Computed values

1. potassium plutonium tin bromide KPu2SnBr8 (space group P2/m, #10): r2SCAN+rVV10 calculated whole band gap of the insulating spin 3.27 eV
2. americium molybdenum oxide Am6MoO12 (space group R-3, #148): r2SCAN meta-GGA calculated whole band gap of the insulating spin 3.69 eV
3. sodium barium vanadium selenide Na2BaVSe4 (space group I-42m, #121): r2SCAN+rVV10 calculated whole band gap of the insulating spin 1.88 eV
4. sodium vanadium selenide Na4VSe4 (space group P42/nmc, #137): r2SCAN+rVV10 calculated whole band gap of the insulating spin 2.03 eV
5. Br12GePu7 (space group R-3, #148): r2SCAN+U calculated whole band gap of the insulating spin 2.19 eV
6. A-site-ordered BaMn2O6Pr: r2SCAN+U (remark: 4f levels left out) calculated whole band gap of the insulating spin 2.96 eV
7. rubidium strontium fluoride RbSr2F6 (space group Fmmm, #69): r2SCAN meta-GGA calculated whole band gap of the insulating spin 7.38 eV